formula & symmetry & method & result & experiment \\
\hline
Ga$_{3}$BP$_{4}$ & P$\bar{4}$3m & PBE & empirically estimated Vickers hardness 9.139 GPa; longitudinal wave velocity of the polycrystalline aggregate 6.731 km/s; shear sound speed (polycrystalline) 3.970 km/s; θ$_{D}$^el 494.4 K & - \\
Eu(OH)2·H2O & Pmc21 & r2SCAN & mass density 4.58 g/cm³; energy relative to competing phases -2 meV per atom; atomization energy per atom 4.11 eV atom⁻¹; density of states at the Fermi level 0.07 per eV per atom & Eu(OH)2(H2O) (phase not stated): density = 4.67 g/cm³ \\